Computed values

Crystal; Space group; System; Functional; Remark; Result
Zn5Pd6Hf; Cmmm; -; r2SCAN; -; interband ε_2 averaged over 800–2500 nm 29
MnAgTlCl6; P312; -; r2SCAN+U+rVV10; -; mean atomic volume 23.8 Å³/atom
AuCu2VSe4; P-42m; -; mBEEF; -; hole effective mass m_h* harmonically averaged over directions 0.517 m_e
Na2LuMoO4(PO4); Ibca; Lu on Na's site; r2SCAN with HSE06 band edges; further charges may be stable; "zero-phonon line for hole capture in charge state +1 4.27 eV; d_FC (hole capture, initial charge state +1) 1.70 eV; average phonon energy for hole capture in charge state +1 60 meV; classical hole capture barrier from the configuration coordinate diagram (initial charge +1) 0.97 eV; luminescence peak if a centre of charge +1 captures a hole radiatively 2.57 eV; spectral width of the emission at room temperature (h⁺ capture, initial q = +1) 0.83 eV"